Simulation summary

## Rb2PaI4Cl2 (space group C2/m)
r2SCAN+rVV10 results
energy above the hull (EAH): 10 meV per atom
atomization energy per atom: 3.63 eV atom⁻¹
ρ_calc: 4.57 g/cm³
spin-orbit-corrected formation energy per atom: -1.739 eV atom⁻¹

## monoclinic Rb2SrCeS4 (rubidium strontium cerium sulfide) (space group P2/m)
r2SCAN+rVV10 shifted to the HSE06 gap results
n at 589 nm along the indicatrix axis 39° from the crystallographic c axis: 2.15
refractive index n along [010] at λ = 589 nm: 2.38
index of refraction at 21° to the a-axis for a wavelength of 589 nm: 2.43

## orthorhombic Zr4Al11Si (zirconium aluminum silicide) (space group Pmmm)
r²SCAN results
imaginary part of the interband dielectric function at 0.5 eV: 36
imaginary part of the interband dielectric function at 0.75 eV: 24
imaginary part of the interband dielectric function at 1 eV: 28
imaginary part of the interband dielectric function at 1.25 eV: 26
imaginary part of the interband dielectric function at 1.5 eV: 27
imaginary part of the interband dielectric function at 2 eV: 32

## rhombohedral BiFeO3 (BFO) (space group R-3)
r2SCAN+U results
number of 2p electrons per oxygen atom in filled states: 5.1
mean energy of the filled oxygen 2p states measured from the valence band edge: -2.69 eV

## Cs3ScAs2 (space group Ibam), (010) surface
r²SCAN results
surface energy σ: 0.13 J/m2

## triclinic CsIn2PuBr6 (cesium indium plutonium bromide) (space group P1)
r2SCAN+rVV10 shifted to the HSE06 gap results
refractive index at 589 nm for light polarized at 9° to b: 1.93
index of refraction at 28° to the a-axis for a wavelength of 589 nm: 1.99
589 nm index of refraction with vibration direction nearly normal to (001): 2.00

## tetragonal YTa2Ru3 intermetallic (space group P4/mmm)
HSE06 results
calculated E_g: 0.00 eV

## Y6ZnTe3Se2 (space group C2/m)
r2SCAN+rVV10 results
single-crystal elastic constant C11: 119 GPa
single-crystal elastic constant C12: 33.8 GPa
single-crystal elastic constant C13: 49.9 GPa
single-crystal elastic constant C22: 118 GPa
single-crystal elastic constant C23: 49.2 GPa
single-crystal elastic constant C33: 106 GPa